Computed values

* Bi3Se4 (space group No. 166): r2SCAN+D4 exfoliation energy 15.9 meV/Å², exfoliation energy without the dispersion term 4.7 meV/Å²
* PbSbSe2F (space group No. 129): r2SCAN+rVV10 exfoliation energy 31.6 meV/Å², exfoliation energy 53 meV/atom, layer ionisation energy 4.91 eV, layer electron affinity 4.61 eV
* Na12(CN2)5 (space group C2/m): r2SCAN+rVV10 exfoliation energy 32.4 meV/Å², exfoliation energy without the dispersion term 27.2 meV/Å²
* Ba2CuAl (space group R3m): r2SCAN+rVV10 exfoliation energy 29.1 meV/Å², exfoliation energy 128 meV/atom, layer states at Fermi level 0.22 per eV per atom, layer band overlap 0.21 eV, layer work function 2.38 eV
* VZnP2S6 (space group No. 5): r2SCAN+rVV10 exfoliation energy 17.2 meV/Å²
* TiSiTe (space group No. 129): r2SCAN+rVV10 exfoliation energy 28.7 meV/Å², exfoliation energy 60 meV/atom, layer states at Fermi level 0.31 per eV per atom, layer work function 4.95 eV, layer thickness between outermost nuclei 6.64 Å
* NbTaTe4 (space group No. 1): r2SCAN+D4 exfoliation energy 23.3 meV/Å²
* TiHfS4 (space group No. 10): r2SCAN+rVV10 exfoliation energy 19.6 meV/Å², exfoliation energy 70 meV/atom, layer ionisation energy 6.40 eV, layer electron affinity 5.70 eV
* As2O3 (space group No. 86): r2SCAN+rVV10 exfoliation energy 12.8 meV/Å², exfoliation energy 61 meV/atom, exfoliation energy without relaxing the layer 18.7 meV/Å², layer ionisation energy 6.65 eV, layer electron affinity 2.24 eV
* Bi2OS2 (space group No. 129): r2SCAN+rVV10 exfoliation energy 37.3 meV/Å², depth of a free layer's highest filled level below the vacuum's 5.107 eV, net moment of a free layer 0 μB per nm², calculated excess of a free layer's least direct gap over its band gap 0.00 eV, calculated excess of a free layer's band gap over the crystal's 0.06 eV
* HfNiBi (space group Pmma): r2SCAN+rVV10 exfoliation energy 29.5 meV/Å², exfoliation energy without the dispersion term 9.16 meV/Å²
* PaBiS4 (space group No. 12): r2SCAN+rVV10 exfoliation energy 15.1 meV/Å², exfoliation energy 71 meV/atom, exfoliation energy from a better stacking 15.4 meV/Å²
* Al2Fe2S5 (space group No. 13): r2SCAN+rVV10 exfoliation energy 16.0 meV/Å², exfoliation energy without the dispersion term 2.57 meV/Å²